{"compound": "Bi3Ba5F", "space_group": "I4/mcm", "method": "r2SCAN+rVV10", "mean Bader basin volume (Ba) [Å³]": 31.4, "mean Bader basin volume (Bi) [Å³]": 59.7, "mean Bader basin volume (F) [Å³]": 16.5}
{"compound": "monoclinic MgMoO4(010) on a tetragonal CuInS2(101) substrate", "method": "r2SCAN+rVV10 with HSE06 band edges", "valence offset (film less substrate) [eV]": -2.70, "conduction offset (film less substrate) [eV]": 1.23}
{"compound": "W2NiLi2O8", "space_group": "P-1", "system": "neutral oxygen vacancy (VO)", "method": "r2SCAN+U", "change of the net moment by a vacancy [μB]": 2}
{"compound": "LiCa2FeN2", "space_group": "P42/mnm", "method": "r²SCAN", "density [g/cm³]": 3.01, "energy above competing phases [meV/atom]": 1, "cohesive energy [eV/atom]": 4.09}
{"compound": "WRh2Pd", "space_group": "Pmmn", "method": "r²SCAN", "states at the Fermi level [per eV per atom]": 0.66}
{"compound": "TiBrCl", "space_group": "Pmn21", "method": "HSE06", "calculated band gap [eV]": 2.64}
{"compound": "WPdBaO6", "space_group": "P312", "system": "600 K", "method": "r²SCAN", "frequency below which heat is carried (50%) [cm-1]": 52, "frequency below which heat is carried (90%) [cm-1]": 208}
{"compound": "PuPaRbO6", "space_group": "Imma", "method": "r2SCAN shifted to the HSE06 gap", "calculated onset above band gap [eV]": 0.18, "onset of direct absorption at 10 per μm [eV]": 3.15, "direct absorption at 589 nm [per μm]": 0.00, "efficiency of an ideal solar cell 0.5 μm thick by direct absorption [%]": 8.5}
{"compound": "(11-20)-oriented Al3InSb4 surface", "space_group": "R3m", "system": "film thickness 6.6 Å", "method": "LDA", "remark": "doubtful: it includes the strain energy of another functional's geometry", "surface energy [J/m2]": 0.70}
{"compound": "Pt9Rh2Ni", "space_group": "P4/mmm", "method": "r²SCAN", "mean Bader basin volume (Ni) [Å³]": 10.0, "mean Bader basin volume (Rh) [Å³]": 13.3, "mean Bader basin volume (Pt) [Å³]": 15.6}
{"compound": "Ba3MgPt2O9", "space_group": "P63/mmc", "method": "r²SCAN", "mean phonon frequency [cm-1]": 296, "Debye temperature of the mean phonon frequency [K]": 568, "widest phonon gap [cm-1]": 65, "zero point energy [meV/atom]": 55.1, "isochoric specific heat at 298 K [J/(g K)]": 0.315}
{"compound": "GaNa3S3", "space_group": "P2_1/c", "method": "r²SCAN", "band gap's slope at 300 K (by vibrations at a fixed lattice) [meV/K]": -1.22, "band gap's zero point shift (by vibrations at a fixed lattice) [meV]": -296, "band gap's shift at 300 K (by vibrations at a fixed lattice) [meV]": -540}
{"compound": "Pt5CaAs", "space_group": "R-3", "method": "r²SCAN", "mean Bader charge (Ca) [e]": 1.45, "mean Bader charge (Pt) [e]": -0.38, "mean Bader charge (As) [e]": 0.46}
{"compound": "C18H14ClNO3", "space_group": "P2_1", "method": "r2SCAN+rVV10", "hole mass (along a) [m_e]": 3.1, "hole mass (along b) [m_e]": 6.1}
{"compound": "AlZnON", "space_group": "Pmc2_1", "system": "nitrogen-on-oxygen antisite defect (NO)", "method": "r2SCAN with HSE06 band edges", "zero phonon line (electron capture at charge 0) [eV]": 2.24, "relaxation energy (electron capture at charge 0) [eV]": 0.45, "mean phonon energy (electron capture at charge 0) [meV]": 70, "lower bound on the Huang Rhys factor (electron capture at charge 0)": 6.5, "classical barrier to nonradiative capture (electron capture at charge 0) [eV]": 1.76, "emission peak if radiative (electron capture at charge 0) [eV]": 1.79}
{"compound": "Hf2SbTe2", "space_group": "P2_1/m", "method": "r2SCAN+rVV10", "resistivity times mean free path along worst axis [×10⁻¹⁶ Ω m²]": 68.3}